Y₂Ru₄IrB₄ (Fmmm, No. 69) by r2SCAN => imaginary part of the interband dielectric function at 3 eV 13, imaginary part of the interband dielectric function at 5 eV 8.6
Ba₃Pt₂Ag₂Zn₄ (P-3m1, No. 164) by r2SCAN => imaginary part of the interband dielectric function at 0.5 eV 54, imaginary part of the interband dielectric function at 0.75 eV 33, imaginary part of the interband dielectric function at 1 eV 20, imaginary part of the interband dielectric function at 1.25 eV 18, imaginary part of the interband dielectric function at 1.5 eV 19, imaginary part of the interband dielectric function at 2 eV 16
Sr₂PdGa₁₀ (I4/mmm, No. 139) by r2SCAN => imaginary part of the interband dielectric function at 0.5 eV 58, imaginary part of the interband dielectric function at 0.75 eV 46, imaginary part of the interband dielectric function at 1 eV 36, imaginary part of the interband dielectric function at 1.25 eV 27, imaginary part of the interband dielectric function at 1.5 eV 19, imaginary part of the interband dielectric function at 2 eV 22
low-temperature Mn₄Al₁₁ by r2SCAN => imaginary part of the interband dielectric function at 3 eV 23, imaginary part of the interband dielectric function at 5 eV 14
Heusler Ni₂TiGa (Fm-3m, No. 225) by r2SCAN => imaginary part of the interband dielectric function at 0.5 eV 35, imaginary part of the interband dielectric function at 0.75 eV 38, imaginary part of the interband dielectric function at 1 eV 29, imaginary part of the interband dielectric function at 1.25 eV 14, imaginary part of the interband dielectric function at 1.5 eV 12, imaginary part of the interband dielectric function at 2 eV 21
TaSe₄ (P4/mcc, No. 124) by r2SCAN => imaginary part of the interband dielectric function at 3 eV 12, imaginary part of the interband dielectric function at 5 eV 9.7
ScZrAg₂ (P4mm, No. 99) by r2SCAN => imaginary part of the interband dielectric function at 0.5 eV 33, imaginary part of the interband dielectric function at 0.75 eV 38, imaginary part of the interband dielectric function at 1 eV 30, imaginary part of the interband dielectric function at 1.25 eV 31, imaginary part of the interband dielectric function at 1.5 eV 24, imaginary part of the interband dielectric function at 2 eV 23
TaPd₉In₂ (P4/mmm, No. 123) by r2SCAN => imaginary part of the interband dielectric function at 3 eV 15, imaginary part of the interband dielectric function at 5 eV 6.2
CrFe₂Ir (I4/mmm, No. 139) by r2SCAN => imaginary part of the interband dielectric function at 3 eV 26, imaginary part of the interband dielectric function at 5 eV 7.6
Ru2MnSi (P4/mmm) by r2SCAN => imaginary part of the interband dielectric function at 0.5 eV 31, imaginary part of the interband dielectric function at 0.75 eV 35, imaginary part of the interband dielectric function at 1 eV 22, imaginary part of the interband dielectric function at 1.25 eV 19, imaginary part of the interband dielectric function at 1.5 eV 27, imaginary part of the interband dielectric function at 2 eV 23
SrRhGa₂ (R-3m, No. 166) by r2SCAN => imaginary part of the interband dielectric function at 3 eV 4.1, imaginary part of the interband dielectric function at 5 eV 5.7
Sc₂RhIr (Fm-3m, No. 225) by r2SCAN => imaginary part of the interband dielectric function at 3 eV 6.8, imaginary part of the interband dielectric function at 5 eV 17
Sr3Ni2Ir7 (R-3m) by r2SCAN => imaginary part of the interband dielectric function at 0.5 eV 79, imaginary part of the interband dielectric function at 0.75 eV 63, imaginary part of the interband dielectric function at 1 eV 54, imaginary part of the interband dielectric function at 1.25 eV 46, imaginary part of the interband dielectric function at 1.5 eV 42, imaginary part of the interband dielectric function at 2 eV 32
Y₃CuAl₃Sn₂ (P-62m, No. 189) by r2SCAN => imaginary part of the interband dielectric function at 3 eV 15, imaginary part of the interband dielectric function at 5 eV 6.5
Zr₅Al (P4/mmm, No. 123) by r2SCAN => imaginary part of the interband dielectric function at 3 eV 17, imaginary part of the interband dielectric function at 5 eV 7.5
BaAu₂ (P6/mmm, No. 191) by r2SCAN => imaginary part of the interband dielectric function at 0.5 eV 25, imaginary part of the interband dielectric function at 0.75 eV 16, imaginary part of the interband dielectric function at 1 eV 6.4, imaginary part of the interband dielectric function at 1.25 eV 7.0, imaginary part of the interband dielectric function at 1.5 eV 9.0, imaginary part of the interband dielectric function at 2 eV 16
In2Sn2S3 (C2/c) by r2SCAN+rVV10 => imaginary part of the interband dielectric function at 3 eV 18, imaginary part of the interband dielectric function at 5 eV 9.0
LaRhPdIn (P-3m1, No. 164) by r2SCAN => imaginary part of the interband dielectric function at 3 eV 11, imaginary part of the interband dielectric function at 5 eV 6.8
BaRuGe (P4/nmm, No. 129) by r2SCAN+rVV10 => imaginary part of the interband dielectric function at 0.5 eV 6.1, imaginary part of the interband dielectric function at 0.75 eV 24, imaginary part of the interband dielectric function at 1 eV 38, imaginary part of the interband dielectric function at 1.25 eV 27, imaginary part of the interband dielectric function at 1.5 eV 17, imaginary part of the interband dielectric function at 2 eV 12
MoCrNiIr (Pmmm, No. 47) by r2SCAN => imaginary part of the interband dielectric function at 0.5 eV 50, imaginary part of the interband dielectric function at 0.75 eV 49, imaginary part of the interband dielectric function at 1 eV 43, imaginary part of the interband dielectric function at 1.25 eV 47, imaginary part of the interband dielectric function at 1.5 eV 54, imaginary part of the interband dielectric function at 2 eV 45
Sr₂Pt₃ZnSi₄ (P-4m2, No. 115) by r2SCAN => imaginary part of the interband dielectric function at 0.5 eV 59, imaginary part of the interband dielectric function at 0.75 eV 42, imaginary part of the interband dielectric function at 1 eV 22, imaginary part of the interband dielectric function at 1.25 eV 22, imaginary part of the interband dielectric function at 1.5 eV 20, imaginary part of the interband dielectric function at 2 eV 12
Sc2ZrRh5Ge2 (P4/mbm) by r2SCAN => imaginary part of the interband dielectric function at 3 eV 16, imaginary part of the interband dielectric function at 5 eV 9.2
Co2Al (Cmmm) by r2SCAN => imaginary part of the interband dielectric function at 0.5 eV 45, imaginary part of the interband dielectric function at 0.75 eV 20, imaginary part of the interband dielectric function at 1 eV 20, imaginary part of the interband dielectric function at 1.25 eV 25, imaginary part of the interband dielectric function at 1.5 eV 29, imaginary part of the interband dielectric function at 2 eV 14
CaPd₄In (F-43m, No. 216) by r2SCAN => imaginary part of the interband dielectric function at 3 eV 8.4, imaginary part of the interband dielectric function at 5 eV 7.0